r²SCAN run on LaFe9Si4 in I4/mcm finished: cell volume (Z = 4) = 757.1 Å³
PBEsol run on WHfO5 in Pmc2_1 finished: unit-cell volume = 239.6 Å³, number of atoms in the cell = 14
HSE06 run on Ga2Al3Sb4P in Cm finished: conventional cell volume = 544.2 Å³, number of atoms in the cell = 20, volume per atom = 27.21 Å³
PBEsol run on CoNi2Al in R-3m finished: unit cell volume (hexagonal axes) = 134.5 Å³, number of atoms in the cell = 12